DFT-r2SCAN predicts that O4PtRu [P2_1/c, #14] has an energy above the ground-state hull of 0.0 meV atom⁻¹, a cohesion energy of 4.82 eV/atom, a mass per unit volume of 9.31 g/cm³ and a formation energy E_f calculated with spin–orbit coupling (SOC) of -0.946 eV/atom. r2SCAN+U predicts that NiF2 (nickel difluoride) [Pbcn, #60] has an energy above the ground-state hull of 10 meV atom⁻¹ and a mass per unit volume of 4.89 g/cm³. Experiment gives NiF2 (P42/mnm) a density of 4.72 g/cm³ (pycnometry in benzene). DFT-r2SCAN gives NaErS2 [R-3m] (remark: 4f levels left out) an energy above the ground-state hull of 0.0 meV atom⁻¹ and a mass per unit volume of 4.78 g/cm³. DFT-r2SCAN predicts that Li2PoS3 [P2_1/c, #14] has an energy above the ground-state hull of 0.0 meV atom⁻¹, a cohesion energy of 3.16 eV/atom, a mass per unit volume of 4.26 g/cm³ and a formation energy E_f calculated with spin–orbit coupling (SOC) of -0.735 eV/atom.